compound & space group & system & expt. & theory & remark & result \\
\hline
Co$_{15}$Fe$_{73}$Ta$_{12}$ glass & - & - & - & r²SCAN & a learned potential made the glass; some cells are partly ordered & vibrational entropy at 300 K 3.69 k_B per atom; zero-point energy per atom 35.2 meV/atom \\
Au$_{3}$Pd$_{4}$Zr$_{2}$ & C2/m, No. 12 & - & - & r²SCAN & - & energy above the convex hull 7 meV/atom; cohesive energy 4.90 eV/atom; DOS at the Fermi level 0.42 per eV per atom; bare electronic specific heat coefficient γ 8.91 mJ/(mol K²); theoretical density 13.14 g/cm^3; ΔH$_{f}$ (incl. SOC) -0.684 eV/atom \\
PdFeBaP$_{2}$ & F222, No. 22 & lattice fixed to that of BaFeNiP$_{2}$ & - & PBEsol+DMFT & - & coefficient of the T-linear term in the electronic heat capacity 17.620 mJ/(mol K²) \\
Ba2Au4Ga3Si & P-4m2 & - & - & r²SCAN & - & energy above the convex hull 23 meV/atom; cohesive energy 3.68 eV/atom; DOS at the Fermi level 0.55 per eV per atom; bare electronic specific heat coefficient γ 13.0 mJ/(mol K²); theoretical density 9.59 g/cm^3; ΔH$_{f}$ (incl. SOC) -0.597 eV/atom \\
Ta2RuPt & P4/mmm & - & - & r²SCAN & - & energy above the convex hull 49 meV/atom; cohesive energy 7.48 eV/atom; DOS at the Fermi level 0.72 per eV per atom; bare electronic specific heat coefficient γ 6.76 mJ/(mol K²); theoretical density 17.17 g/cm^3; ΔH$_{f}$ (incl. SOC) -0.516 eV/atom \\
Ag-alloyed Cu$_{5}$Sn$_{4}$ (Ag site fraction 7/15 on the Cu sublattice) & - & - & - & r²SCAN & - & reaction volume change ΔV/V$_{0}$ (elements → compound) -1.99 %; energy of formation ΔE$_{f}$ 0.0131 eV/atom; E$_{hull}$ (compound itself excluded from the hull) 0.049 eV/atom \\
InAu$_{14}$Cu & Amm2, No. 38 & - & - & r²SCAN & - & energy above the convex hull 17 meV/atom; cohesive energy 3.42 eV/atom; DOS at the Fermi level 0.31 per eV per atom; bare electronic specific heat coefficient γ 11.5 mJ/(mol K²); theoretical density 17.49 g/cm^3; ΔH$_{f}$ (incl. SOC) -0.028 eV/atom \\
Pd$_{2}$YCa$_{2}$ & P4/mbm, No. 127 & - & - & r²SCAN & - & energy above the convex hull 83 meV/atom; cohesive energy 3.91 eV/atom; DOS at the Fermi level 0.64 per eV per atom; bare electronic specific heat coefficient γ 7.60 mJ/(mol K²); theoretical density 5.11 g/cm^3 \\
ordered Zr$_{1.5}$Ti$_{0.5}$Bi & Immm, No. 71 & - & - & r²SCAN & - & energy above the convex hull 0.0 meV/atom; cohesive energy 4.79 eV/atom; DOS at the Fermi level 0.40 per eV per atom; bare electronic specific heat coefficient γ 2.82 mJ/(mol K²); theoretical density 8.92 g/cm^3; ΔH$_{f}$ (incl. SOC) -0.371 eV/atom \\
Ti$_{4}$GeB$_{4}$N & R3m, No. 160 & element: Ge & - & a learned potential, harmonic, at constant volume, without any electrons' part, on a structure that the potential relaxed and DFT didn't & - & harmonic heat capacity at 298 K by a learned potential 167 J/(mol K) \\
GaRh$_{2}$B$_{2}$ & I4/mmm, No. 139 & - & - & r²SCAN & - & energy above the convex hull 97 meV/atom; cohesive energy 5.59 eV/atom; DOS at the Fermi level 0.31 per eV per atom; bare electronic specific heat coefficient γ 3.70 mJ/(mol K²); theoretical density 8.91 g/cm^3 \\
Au$_{3}$PtSr$_{2}$Ge$_{4}$ & P-4m2, No. 115 & - & - & r²SCAN & - & energy above the convex hull 36 meV/atom; cohesive energy 4.08 eV/atom; DOS at the Fermi level 0.45 per eV per atom; bare electronic specific heat coefficient γ 10.6 mJ/(mol K²); theoretical density 9.85 g/cm^3; ΔH$_{f}$ (incl. SOC) -0.578 eV/atom \\
AlCu$_{5}$Co$_{2}$ & R-3m, No. 166 & under uniaxial strain of +1.5% in the [0001] direction, other dimensions fixed & - & PBEsol+DMFT & - & coefficient of the T-linear term in the electronic heat capacity 73.752 mJ/(mol K²) \\
Ni$_{2}$LaAsN & Cmcm, No. 63 & - & - & r²SCAN & - & S$_{vib}$ at 50 K 10.0 J/(mol K); S$_{vib}$ at 100 K 43.0 J/(mol K); S$_{vib}$ at 200 K 103.5 J/(mol K); S$_{vib}$ at 298 K 147.0 J/(mol K); S$_{vib}$ at 600 K 230.0 J/(mol K); S$_{vib}$ at 1000 K 292.5 J/(mol K) \\
Sn-alloyed AuSb$_{2}$ (Sn site fraction 3/16 on the Sb sublattice) & - & - & - & r²SCAN & - & reaction volume change ΔV/V$_{0}$ (elements → compound) -4.46 %; energy of formation ΔE$_{f}$ -0.0924 eV/atom; E$_{hull}$ (compound itself excluded from the hull) -0.0068 eV/atom \\
4H-Cu & P63/mmc & - & Cu (Fm-3m): linear thermal expansion coefficient = 16 10⁻⁶/K (bonding wire), Grüneisen parameter = 1.96 (derived from expansion, compressibility and heat capacity); Cu (native copper, Fm-3m): standard entropy = 33.15 J/(mol K) (298 K); Cu (phase not stated): heat capacity = 24.4 J/(mol K) (300 K, oxygen-free high conductivity copper) & r²SCAN & - & lowest optical phonon frequency at Γ (imaginary shown as negative) 77.48 1/cm; α$_{V}$/3 (300 K) 14.41 10⁻⁶/K; thermodynamic Grüneisen parameter γ$_{th}$ at room temperature 2.035; C$_{p}$ at room temperature 24.32 J/(mol K); entropy (298.15 K) 31.90 J/(mol K) \\